Calculated properties

| formula | symmetry | system | theory | result |
|---|---|---|---|---|
| LaCoNi | P6̄m2 | - | r²SCAN | nearest neighbours (Co–Ni) 2.34 Å; nearest neighbours (La–Co) 3.11 Å |
| SrCa₂O₃ | I4/mmm | - | r²SCAN | hole self-trapping energy 0.26 eV; depth of the self-trapped hole's level 1.33 eV |
| Cr₄Zr₃NbF₂₄ | Pm | - | r2SCAN+U | hole mass (along b) 36 m_e |
| Rh5Zn | Cmmm | - | r²SCAN | net magnetic moment 0.1 μB/atom |
| AlAsO3 | R-3 | at 300 K | r2SCAN+rVV10 | median free path (heat carriers) 160 nm; median speed (heat carriers) 4.7 km/s; median lifetime (heat carriers) 27 ps |
| Ni₃PdSi₄ | P2₁/m | - | r²SCAN | states at the Fermi level per eV per atom of its element (Ni 3d) 0.29; states at the Fermi level per eV per atom of its element (Pd 4d) 0.13; states at the Fermi level per eV per atom of its element (Si 3p) 0.21 |
| BaLa₂Ga₆ | P6/mmm | - | r²SCAN | mean interband ε2 from 800 to 2500 nm 22 |
| GdIrI₆ | C2 | - | r2SCAN+rVV10 | mean electron effective mass 1.90 m_e |